First-principles data

When hole transport in cubic Ba2ZrGeO6 [Fm-3m] is calculated with r2SCAN with spin–orbit coupling, the Seebeck coefficient S at T = 600 K and doping concentration 1e+18 cm⁻³ is 816 μV K⁻¹, the Seebeck coefficient S at T = 600 K and doping concentration 1e+19 cm⁻³ is 618 μV K⁻¹, the Seebeck coefficient S at T = 600 K and doping concentration 1e+20 cm⁻³ is 420 μV K⁻¹ and the Seebeck coefficient S at T = 600 K and doping concentration 1e+21 cm⁻³ is 224 μV K⁻¹.
We ran HSE06 with spin–orbit coupling on electrons as charge carriers in triclinic C16H12Ag2N8 [P-1] (remark: The electrons are so heavy that they may hop rather than move in bands, which the calculation assumes) and found that its Seebeck coefficient S at T = 600 K and doping concentration 1e+18 cm⁻³ is -701 μV K⁻¹, its Seebeck coefficient S at T = 600 K and doping concentration 1e+19 cm⁻³ is -503 μV K⁻¹, its Seebeck coefficient S at T = 600 K and doping concentration 1e+20 cm⁻³ is -303 μV K⁻¹ and its Seebeck coefficient S at T = 600 K and doping concentration 1e+21 cm⁻³ is -91 μV K⁻¹.
When electrons as charge carriers in tetragonal Mg5SeS4 [I4/mmm] is calculated with r2SCAN with spin–orbit coupling, the Seebeck coefficient S at T = 600 K and doping concentration 1e+18 cm⁻³ is -541 μV K⁻¹, the Seebeck coefficient S at T = 600 K and doping concentration 1e+19 cm⁻³ is -344 μV K⁻¹, the Seebeck coefficient S at T = 600 K and doping concentration 1e+20 cm⁻³ is -159 μV K⁻¹ and the Seebeck coefficient S at T = 600 K and doping concentration 1e+21 cm⁻³ is -48 μV K⁻¹.
We ran r2SCAN with spin–orbit coupling on electrons as charge carriers in trigonal LaInTeO6 [P312] and found that its Seebeck coefficient S at T = 600 K and doping concentration 1e+18 cm⁻³ is -500 μV K⁻¹, its Seebeck coefficient S at T = 600 K and doping concentration 1e+19 cm⁻³ is -304 μV K⁻¹ and its Seebeck coefficient S at T = 600 K and doping concentration 1e+20 cm⁻³ is -130 μV K⁻¹.
When holes in La2TeO6 [P212121] is calculated with HSE06 with spin–orbit coupling (remark: The holes are so heavy that they may hop rather than move in bands, which the calculation assumes), the Seebeck coefficient S at T = 600 K and doping concentration 1e+18 cm⁻³ is 800 μV K⁻¹, the Seebeck coefficient S at T = 600 K and doping concentration 1e+19 cm⁻³ is 602 μV K⁻¹, the Seebeck coefficient S at T = 600 K and doping concentration 1e+20 cm⁻³ is 403 μV K⁻¹ and the Seebeck coefficient S at T = 600 K and doping concentration 1e+21 cm⁻³ is 202 μV K⁻¹.
We ran r2SCAN with spin–orbit coupling on holes in Ca2HfZrN4 [P2/m] (remark: The undoped crystal's own electrons and holes change the coefficient by 10 μV/K or more up to 10¹⁸ per cm³ at 900 K, and the second set's often at heavier doping and lower temperature too. Those values hang on the gap, and on giving electrons and holes the same relaxation time. r2SCAN usually makes a gap too narrow. HSE06 gives these bands a gap of 1.37 eV) and found that its Seebeck coefficient S at T = 600 K and doping concentration 1e+18 cm⁻³ is 563 μV K⁻¹, its Seebeck coefficient S at T = 600 K and doping concentration 1e+19 cm⁻³ is 368 μV K⁻¹, its Seebeck coefficient S at T = 600 K and doping concentration 1e+20 cm⁻³ is 188 μV K⁻¹ and its Seebeck coefficient S at T = 600 K and doping concentration 1e+21 cm⁻³ is 79 μV K⁻¹.
When hole transport in hexagonal Sr3Co(CN)3 [P63/m] is calculated with r2SCAN with spin–orbit coupling (remark: The undoped crystal's own electrons and holes change the coefficient by 10 μV/K or more up to 10¹⁸ per cm³ at 900 K, and the second set's often at heavier doping and lower temperature too. Those values hang on the gap, and on giving electrons and holes the same relaxation time. r2SCAN usually makes a gap too narrow. HSE06 gives these bands a gap of 1.68 eV), the Seebeck coefficient S at T = 600 K and doping concentration 1e+18 cm⁻³ is 796 μV K⁻¹, the Seebeck coefficient S at T = 600 K and doping concentration 1e+19 cm⁻³ is 597 μV K⁻¹, the Seebeck coefficient S at T = 600 K and doping concentration 1e+20 cm⁻³ is 398 μV K⁻¹ and the Seebeck coefficient S at T = 600 K and doping concentration 1e+21 cm⁻³ is 196 μV K⁻¹.
When hole transport in monoclinic Ba3Ga2Sb4 [C2/m] is calculated with HSE06 with spin–orbit coupling, the Seebeck coefficient S at T = 600 K and doping concentration 1e+19 cm⁻³ is -3 μV K⁻¹ and the Seebeck coefficient S at T = 600 K and doping concentration 1e+21 cm⁻³ is 45 μV K⁻¹.
We ran r2SCAN with spin–orbit coupling on holes in Cu2ZnSnTeSe3 [Cm] (remark: The undoped crystal's own electrons and holes change the coefficient by 10 μV/K or more up to 10¹⁹ per cm³ at 300 K, up to 10²⁰ at 600 K and up to 10²⁰ at 900 K, and the second set's often at heavier doping and lower temperature too. Those values, of which some even have their sign reversed, hang on the overlap, and on giving electrons and holes the same relaxation time. r2SCAN can close a real gap. HSE06 gives these bands a gap of 0.48 eV) and found that its Seebeck coefficient S at T = 600 K and doping concentration 1e+18 cm⁻³ is -40 μV K⁻¹, its Seebeck coefficient S at T = 600 K and doping concentration 1e+19 cm⁻³ is -7 μV K⁻¹, its Seebeck coefficient S at T = 600 K and doping concentration 1e+20 cm⁻³ is 155 μV K⁻¹ and its Seebeck coefficient S at T = 600 K and doping concentration 1e+21 cm⁻³ is 104 μV K⁻¹.
We ran r2SCAN with spin–orbit coupling on hole transport in cubic double perovskite Sr2AlTaO6 and found that its Seebeck coefficient S at T = 600 K and doping concentration 1e+18 cm⁻³ is 801 μV K⁻¹, its Seebeck coefficient S at T = 600 K and doping concentration 1e+19 cm⁻³ is 603 μV K⁻¹, its Seebeck coefficient S at T = 600 K and doping concentration 1e+20 cm⁻³ is 405 μV K⁻¹ and its Seebeck coefficient S at T = 600 K and doping concentration 1e+21 cm⁻³ is 212 μV K⁻¹.
When hole transport in rhombohedral Mg2InTaO6 [R3] is calculated with HSE06 with spin–orbit coupling, the Seebeck coefficient S at T = 600 K and doping concentration 1e+18 cm⁻³ is 801 μV K⁻¹, the Seebeck coefficient S at T = 600 K and doping concentration 1e+19 cm⁻³ is 603 μV K⁻¹, the Seebeck coefficient S at T = 600 K and doping concentration 1e+20 cm⁻³ is 406 μV K⁻¹ and the Seebeck coefficient S at T = 600 K and doping concentration 1e+21 cm⁻³ is 218 μV K⁻¹.
We ran HSE06 with spin–orbit coupling on hole transport in cotunnite-type CaH2 and found that its Seebeck coefficient S at T = 600 K and doping concentration 1e+18 cm⁻³ is 719 μV K⁻¹, its Seebeck coefficient S at T = 600 K and doping concentration 1e+19 cm⁻³ is 521 μV K⁻¹, its Seebeck coefficient S at T = 600 K and doping concentration 1e+20 cm⁻³ is 325 μV K⁻¹ and its Seebeck coefficient S at T = 600 K and doping concentration 1e+21 cm⁻³ is 143 μV K⁻¹.
When hole transport in monoclinic SrZrSiO5 [C2/c] is calculated with HSE06 with spin–orbit coupling, the Seebeck coefficient S at T = 600 K and doping concentration 1e+18 cm⁻³ is 797 μV K⁻¹, the Seebeck coefficient S at T = 600 K and doping concentration 1e+19 cm⁻³ is 598 μV K⁻¹, the Seebeck coefficient S at T = 600 K and doping concentration 1e+20 cm⁻³ is 400 μV K⁻¹ and the Seebeck coefficient S at T = 600 K and doping concentration 1e+21 cm⁻³ is 202 μV K⁻¹.
We ran r2SCAN with spin–orbit coupling on hole transport in rhombohedral SnS2 [R-3m] and found that its Seebeck coefficient S at T = 600 K and doping concentration 1e+18 cm⁻³ is 764 μV K⁻¹, its Seebeck coefficient S at T = 600 K and doping concentration 1e+19 cm⁻³ is 566 μV K⁻¹, its Seebeck coefficient S at T = 600 K and doping concentration 1e+20 cm⁻³ is 368 μV K⁻¹ and its Seebeck coefficient S at T = 600 K and doping concentration 1e+21 cm⁻³ is 183 μV K⁻¹.
When electrons as charge carriers in orthorhombic Nb2SbO7F [Cmmm] is calculated with r2SCAN with spin–orbit coupling, the Seebeck coefficient S at T = 600 K and doping concentration 1e+18 cm⁻³ is -522 μV K⁻¹, the Seebeck coefficient S at T = 600 K and doping concentration 1e+19 cm⁻³ is -333 μV K⁻¹, the Seebeck coefficient S at T = 600 K and doping concentration 1e+20 cm⁻³ is -198 μV K⁻¹ and the Seebeck coefficient S at T = 600 K and doping concentration 1e+21 cm⁻³ is -109 μV K⁻¹.
When hole transport in triclinic C2H18N8O8P2 [P-1] is calculated with r2SCAN with spin–orbit coupling, the Seebeck coefficient S at T = 600 K and doping concentration 1e+18 cm⁻³ is 724 μV K⁻¹, the Seebeck coefficient S at T = 600 K and doping concentration 1e+19 cm⁻³ is 526 μV K⁻¹, the Seebeck coefficient S at T = 600 K and doping concentration 1e+20 cm⁻³ is 327 μV K⁻¹ and the Seebeck coefficient S at T = 600 K and doping concentration 1e+21 cm⁻³ is 130 μV K⁻¹.
We ran HSE06 with spin–orbit coupling on electrons as charge carriers in cubic Ba2BiTaO6 [Fm-3m] and found that its Seebeck coefficient S at T = 600 K and doping concentration 1e+18 cm⁻³ is -641 μV K⁻¹, its Seebeck coefficient S at T = 600 K and doping concentration 1e+19 cm⁻³ is -444 μV K⁻¹, its Seebeck coefficient S at T = 600 K and doping concentration 1e+20 cm⁻³ is -252 μV K⁻¹ and its Seebeck coefficient S at T = 600 K and doping concentration 1e+21 cm⁻³ is -103 μV K⁻¹.
We ran r2SCAN with spin–orbit coupling on hole transport in double perovskite Ba2MgMoO6 and found that its Seebeck coefficient S at T = 600 K and doping concentration 1e+18 cm⁻³ is 827 μV K⁻¹, its Seebeck coefficient S at T = 600 K and doping concentration 1e+19 cm⁻³ is 629 μV K⁻¹, its Seebeck coefficient S at T = 600 K and doping concentration 1e+20 cm⁻³ is 430 μV K⁻¹ and its Seebeck coefficient S at T = 600 K and doping concentration 1e+21 cm⁻³ is 234 μV K⁻¹.
When hole transport in orthorhombic BaSrZnAs2 [Cmc21] is calculated with HSE06 with spin–orbit coupling, the Seebeck coefficient S at T = 600 K and doping concentration 1e+18 cm⁻³ is 538 μV K⁻¹, the Seebeck coefficient S at T = 600 K and doping concentration 1e+19 cm⁻³ is 344 μV K⁻¹, the Seebeck coefficient S at T = 600 K and doping concentration 1e+20 cm⁻³ is 178 μV K⁻¹ and the Seebeck coefficient S at T = 600 K and doping concentration 1e+21 cm⁻³ is 65 μV K⁻¹.
When electrons as charge carriers in hexagonal HfBe5 [P6/mmm] is calculated with HSE06 with spin–orbit coupling, the Seebeck coefficient S at T = 600 K and doping concentration 1e+18 cm⁻³ is 16 μV K⁻¹, the Seebeck coefficient S at T = 600 K and doping concentration 1e+19 cm⁻³ is 16 μV K⁻¹, the Seebeck coefficient S at T = 600 K and doping concentration 1e+20 cm⁻³ is 16 μV K⁻¹ and the Seebeck coefficient S at T = 600 K and doping concentration 1e+21 cm⁻³ is 13 μV K⁻¹.
When hole transport in tetragonal AgAl5Se8 [P-42m] is calculated with r2SCAN with spin–orbit coupling, the Seebeck coefficient S at T = 600 K and doping concentration 1e+18 cm⁻³ is 692 μV K⁻¹, the Seebeck coefficient S at T = 600 K and doping concentration 1e+19 cm⁻³ is 494 μV K⁻¹, the Seebeck coefficient S at T = 600 K and doping concentration 1e+20 cm⁻³ is 296 μV K⁻¹ and the Seebeck coefficient S at T = 600 K and doping concentration 1e+21 cm⁻³ is 106 μV K⁻¹.
When hole transport in monoclinic MgGa4O7 [C2/c] is calculated with r2SCAN with spin–orbit coupling, the Seebeck coefficient S at T = 600 K and doping concentration 1e+18 cm⁻³ is 783 μV K⁻¹, the Seebeck coefficient S at T = 600 K and doping concentration 1e+19 cm⁻³ is 585 μV K⁻¹, the Seebeck coefficient S at T = 600 K and doping concentration 1e+20 cm⁻³ is 388 μV K⁻¹ and the Seebeck coefficient S at T = 600 K and doping concentration 1e+21 cm⁻³ is 199 μV K⁻¹.
When electrons as charge carriers in cubic InGa3N4 [P-43m] is calculated with r2SCAN with spin–orbit coupling, the Seebeck coefficient S at T = 600 K and doping concentration 1e+18 cm⁻³ is -330 μV K⁻¹, the Seebeck coefficient S at T = 600 K and doping concentration 1e+19 cm⁻³ is -151 μV K⁻¹ and the Seebeck coefficient S at T = 600 K and doping concentration 1e+20 cm⁻³ is -47 μV K⁻¹.
We ran HSE06 with spin–orbit coupling on holes in SiSeS [P21/c] and found that its Seebeck coefficient S at T = 600 K and doping concentration 1e+18 cm⁻³ is 799 μV K⁻¹, its Seebeck coefficient S at T = 600 K and doping concentration 1e+19 cm⁻³ is 600 μV K⁻¹, its Seebeck coefficient S at T = 600 K and doping concentration 1e+20 cm⁻³ is 402 μV K⁻¹ and its Seebeck coefficient S at T = 600 K and doping concentration 1e+21 cm⁻³ is 203 μV K⁻¹.
When hole transport in tetragonal Cu3AsS4 [I-42m] is calculated with r2SCAN with spin–orbit coupling (remark: The undoped crystal's own electrons and holes change the coefficient by 10 μV/K or more up to 10²⁰ per cm³ at 300 K, up to 10²⁰ at 600 K and up to 10²¹ at 900 K, and the second set's often at heavier doping and lower temperature too. Those values hang on the overlap, and on giving electrons and holes the same relaxation time. r2SCAN can close a real gap. HSE06 gives these bands a gap of 0.72 eV), the Seebeck coefficient S at T = 600 K and doping concentration 1e+18 cm⁻³ is 38 μV K⁻¹, the Seebeck coefficient S at T = 600 K and doping concentration 1e+19 cm⁻³ is 48 μV K⁻¹, the Seebeck coefficient S at T = 600 K and doping concentration 1e+20 cm⁻³ is 128 μV K⁻¹ and the Seebeck coefficient S at T = 600 K and doping concentration 1e+21 cm⁻³ is 119 μV K⁻¹.
When holes in La3AlO6 [Cmc21] is calculated with HSE06 with spin–orbit coupling, the Seebeck coefficient S at T = 600 K and doping concentration 1e+18 cm⁻³ is 743 μV K⁻¹, the Seebeck coefficient S at T = 600 K and doping concentration 1e+19 cm⁻³ is 545 μV K⁻¹, the Seebeck coefficient S at T = 600 K and doping concentration 1e+20 cm⁻³ is 348 μV K⁻¹ and the Seebeck coefficient S at T = 600 K and doping concentration 1e+21 cm⁻³ is 159 μV K⁻¹.
We ran HSE06 with spin–orbit coupling on electrons as charge carriers in tetragonal MoO3 [P4/nmm] and found that its Seebeck coefficient S at T = 600 K and doping concentration 1e+18 cm⁻³ is -554 μV K⁻¹, its Seebeck coefficient S at T = 600 K and doping concentration 1e+19 cm⁻³ is -358 μV K⁻¹, its Seebeck coefficient S at T = 600 K and doping concentration 1e+20 cm⁻³ is -162 μV K⁻¹ and its Seebeck coefficient S at T = 600 K and doping concentration 1e+21 cm⁻³ is -26 μV K⁻¹.
We ran HSE06 with spin–orbit coupling on electrons in Ag2PtF6 [R-3] and found that its Seebeck coefficient S at T = 600 K and doping concentration 1e+18 cm⁻³ is -820 μV K⁻¹, its Seebeck coefficient S at T = 600 K and doping concentration 1e+19 cm⁻³ is -622 μV K⁻¹, its Seebeck coefficient S at T = 600 K and doping concentration 1e+20 cm⁻³ is -423 μV K⁻¹ and its Seebeck coefficient S at T = 600 K and doping concentration 1e+21 cm⁻³ is -224 μV K⁻¹.
We ran r2SCAN with spin–orbit coupling on holes in RhTeCl [C2/m] (remark: The undoped crystal's own electrons and holes change the coefficient by 10 μV/K or more up to 10¹⁸ per cm³ at 600 K and up to 10¹⁹ at 900 K, and the second set's often at heavier doping and lower temperature too. Those values, of which some even have their sign reversed, hang on the gap, and on giving electrons and holes the same relaxation time. r2SCAN usually makes a gap too narrow. HSE06 gives these bands a gap of 1.63 eV) and found that its Seebeck coefficient S at T = 600 K and doping concentration 1e+18 cm⁻³ is 705 μV K⁻¹, its Seebeck coefficient S at T = 600 K and doping concentration 1e+19 cm⁻³ is 520 μV K⁻¹, its Seebeck coefficient S at T = 600 K and doping concentration 1e+20 cm⁻³ is 324 μV K⁻¹ and its Seebeck coefficient S at T = 600 K and doping concentration 1e+21 cm⁻³ is 140 μV K⁻¹.
We ran HSE06 with spin–orbit coupling on electrons as charge carriers in rhombohedral CaGa2As2O7 [R32] and found that its Seebeck coefficient S at T = 600 K and doping concentration 1e+18 cm⁻³ is -712 μV K⁻¹, its Seebeck coefficient S at T = 600 K and doping concentration 1e+19 cm⁻³ is -514 μV K⁻¹, its Seebeck coefficient S at T = 600 K and doping concentration 1e+20 cm⁻³ is -316 μV K⁻¹ and its Seebeck coefficient S at T = 600 K and doping concentration 1e+21 cm⁻³ is -119 μV K⁻¹.
When hole transport in triclinic NaBrO2·3H2O [P-1] is calculated with r2SCAN with spin–orbit coupling (remark: The holes are so heavy that they may hop rather than move in bands, which the calculation assumes), the Seebeck coefficient S at T = 600 K and doping concentration 1e+18 cm⁻³ is 744 μV K⁻¹, the Seebeck coefficient S at T = 600 K and doping concentration 1e+19 cm⁻³ is 545 μV K⁻¹, the Seebeck coefficient S at T = 600 K and doping concentration 1e+20 cm⁻³ is 347 μV K⁻¹ and the Seebeck coefficient S at T = 600 K and doping concentration 1e+21 cm⁻³ is 148 μV K⁻¹.
We ran HSE06 with spin–orbit coupling on electrons in Y3SbO7 [Cmcm] and found that its Seebeck coefficient S at T = 600 K and doping concentration 1e+18 cm⁻³ is -506 μV K⁻¹, its Seebeck coefficient S at T = 600 K and doping concentration 1e+19 cm⁻³ is -311 μV K⁻¹ and its Seebeck coefficient S at T = 600 K and doping concentration 1e+20 cm⁻³ is -135 μV K⁻¹.